- GaAl2Sb3 (Cc), gap: HSE06, wavelength: 1550, thickness: 500: r2SCAN with independent particles and HSE06's gap, at 1550 nm refractive index at 1550 nm (for photon energies below the direct gap) 3.367, Δn at 1550 nm (for hν < direct Eg) 0.006